We ran PET-MAD-S 1.6+D3(BJ) (machine-learned potential) on GaAlP2 (P3m1) and found that its cell volume V is 80.57 Å³ and its number of atoms in the cell is 4. When BaSr2Au (R-3m) is calculated with r2SCAN meta-GGA, the cell volume V (hexagonal axes, 12 atoms) is 586.8 Å³. We ran DFT (PBEsol) on baddeleyite-type TiO2 (P2_1/c) and found that its cell volume V (12 atoms) is 114.1 Å³. We ran r2SCAN+D3(BJ) on ScCuP2Se6 (P-31c) and found that its cell volume V is 460.7 Å³ and its number of formula units Z is 2. When ordered Al0.5In0.5P0.25As0.25Sb0.5 (Cm) is calculated with HISS, the cell volume V (16 atoms) is 440.3 Å³. We ran r2SCAN meta-GGA on K2OsO2Cl4 (I4/mmm) and found that its cell volume V is 426.6 Å³, its number of formula units Z is 2 and its volume per atom is 23.70 Å³. When CaTi3O (calcium titanium oxide) (Cmcm) is calculated with DFT (PBEsol), the cell volume V (Z = 4) is 362.2 Å³. When intermetallic BaIn (I4/mmm) is calculated with HSE06 hybrid DFT, the cell volume V (Z = 8) is 604.2 Å³ and the volume per atom is 37.76 Å³. When GaSb (gallium antimonide) (C2/m) is calculated with HSE06 hybrid DFT, the cell volume V is 233.6 Å³ and the number of atoms in the cell is 8. When Mn2GaGe (manganese gallium germanide) (I4mm) is calculated with r2SCAN meta-GGA, the cell volume V (8 atoms) is 125.5 Å³. When Cd2P2Se6 (R-3) is calculated with r2SCAN+rVV10, the cell volume V (hexagonal axes) is 744.3 Å³, the number of atoms in the cell is 30 and the volume per atom is 24.81 Å³. When Ti2OSe2 (I4/mmm) is calculated with HSE06+D3, the cell volume V (Z = 2) is 177.4 Å³ and the volume per atom is 17.74 Å³. We ran PET-OMat-S (machine-learned potential) on WCo4Al3 (I4/mmm) and found that its cell volume V is 196.6 Å³ and its number of atoms in the cell is 16. When intermetallic LaGa2 (P6/mmm) is calculated with revTPSS, the cell volume V (3 atoms) is 69.72 Å³. When ZnH2 (zinc hydride) (I-42d) is calculated with r2SCAN meta-GGA, the cell volume V (Z = 4) is 143.5 Å³. When LaScOSe2 (Pnma) is calculated with r2SCAN+rVV10, the cell volume V is 431.6 Å³ and the number of formula units Z is 4. We ran DFT (PBE) on intermetallic Sc3Ti2Ga3 (P6_3/mcm) and found that its cell volume V (16 atoms) is 305.3 Å³. We ran DFT-LDA on Ag2CdSnS2Se2 (Fmm2) and found that its cell volume V is 792.6 Å³, its number of atoms in the cell is 32 and its volume per atom is 24.77 Å³. We ran r2SCAN+rVV10 on C8H8N2O3 (P-1) and found that its cell volume V (42 atoms) is 380.9 Å³ and its volume per atom is 9.070 Å³. We ran MACE-MPA-0 (machine-learned potential) on CoPt2Ni3Si6 (cobalt platinum nickel silicide) (P4mm) and found that its cell volume V (Z = 1) is 152.2 Å³. We ran r2SCAN meta-GGA on Ti2Ir6B (titanium iridium boride) (Fm-3m) and found that its cell volume V (36 atoms) is 492.8 Å³. When Sn2OF2 (C2/m) is calculated with vdW-DF, the cell volume V is 422.0 Å³, the number of atoms in the cell is 20 and the volume per atom is 21.10 Å³. We ran r2SCAN meta-GGA on intermetallic LuIr (Fm-3m) and found that its cell volume V is 168.5 Å³ and its number of atoms in the cell is 8. We ran r2SCAN meta-GGA on intermetallic RhCu2Al3 (P-3m1) and found that its cell volume V (Z = 1) is 78.24 Å³ and its volume per atom is 13.04 Å³. When ZrPt2S6 (zirconium platinum sulfide) (C2/m) is calculated with rev-vdW-DF2, the cell volume V is 356.8 Å³ and the number of formula units Z is 2. We ran r2SCAN+rVV10 on Li2Si7As6 (C2/m) and found that its cell volume V is 1298 Å³ and its number of atoms in the cell is 60. When intermetallic Au3InAl2 (P4/mmm) is calculated with HSE12s, the cell volume V is 108.3 Å³, the number of formula units Z is 1 and the volume per atom is 18.05 Å³. When B2 NiGa is calculated with DFT-LDA, the cell volume V (Z = 1) is 22.92 Å³. We ran DFT-LDA on CrTaC2 (chromium tantalum carbide) (P4/mmm) (remark: doubtful) and found that its cell volume V (Z = 1) is 38.81 Å³ and its volume per atom is 9.702 Å³. We ran r2SCAN meta-GGA on Sb2TaVO8 (Cm) and found that its cell volume V is 313.3 Å³ and its number of atoms in the cell is 24. When Nb5MnRh4 (P4/mmm) is calculated with r2SCAN+rVV10, the cell volume V is 152.8 Å³ and the number of formula units Z is 1. When TiTa2Si5Ge (C2) is calculated with PET-MAD-S 1.6 (machine-learned potential), the cell volume V (Z = 2) is 259.1 Å³ and the volume per atom is 14.39 Å³.